DFT results

ordered Sn₀.₇₅Ge₀.₂₅(110) (space group P-4m2, tetragonal) by r²SCAN+rVV10 => surface IP 4.70 eV
TeO₃(01-12) (space group R-3c, rhombohedral), top layer a half-occupied layer of O, then O and Te, from the bulk band edges by HSE06 => surface IP 11.21 eV
ordered Mg₀.₂Hg₀.₈S(11-20) (space group P3m1, trigonal), top layer MgHg₄S₅, then MgHg₄S₅, from the bulk band edges by HSE06 => surface IP 5.72 eV
CaNb(PO₄)₂(001) (space group C2/m, monoclinic), top layer a half-occupied layer of Ca, then O, from the bulk band edges by HSE06 => surface IP 3.80 eV